Calculated properties

| Formula | Space group | Case | Theory | Result |
|---|---|---|---|---|
| BrCY | C2/m, No. 12 | - | anisotropic Eliashberg theory in r²SCAN | superconducting temperature by anisotropic Eliashberg theory in r2SCAN, with any correction for spin-orbit coupling 6.4 K |
| sodium osmium oxide NaOsO<sub>4</sub> | I4<sub>1</sub>/a, No. 88 | - | r2SCAN | mean electron mass 3.90 m_e |
| NbFeIrGa | F-43m | - | r2SCAN | reflectance (450 nm) 51 %; reflectance (550 nm) 50 %; reflectance (633 nm) 52 %; reflectance (650 nm) 52 % |
| Cu2CrSe4 | I-42m | at 300 K | r²SCAN+rVV10 | cubic forces at classical thermal displacements percent of harmonic 19; four phonon percent of heat carrying phonons scattering 11; tunnelling percent of conductivity 2 |